Calculated properties

With DFT-PBEsol, we obtain for ZnGa2Se3Te (space group P1) an electron effective mass m* of 0.12 m_0.
With DFT (r2SCAN), we obtain for triclinic lithium tantalate (space group No. 2) an electron effective mass m* of 4.90 m_0.
Calculations on C13H13NO6 (space group P-1) with r2SCAN+rVV10 yield an electron effective mass m* of 7.50 m_0.
Calculations on cubic LiGdAuIn (space group No. 216) with DFT (r2SCAN) yield an electron effective mass m* of 0.44 m_0.
With rVV10, we obtain for triclinic C2H8ClNOGe (space group No. 2) (at 1.5 GPa) an electron effective mass m* of 1.15 m_0.
Calculations on monoclinic Li2YScI8 (space group No. 12) with optB88-vdW (remark: doubtful) yield an electron effective mass m* of 1.10 m_0.
Calculations on triclinic C14H14Cl2CuN2O2 (space group No. 2) with r2SCAN+rVV10 yield an electron effective mass m* of 48.00 m_0.
With r2SCAN+rVV10, we obtain for cubic Fr2NaDyBr6 (space group No. 225) an electron effective mass m* of 1.60 m_0.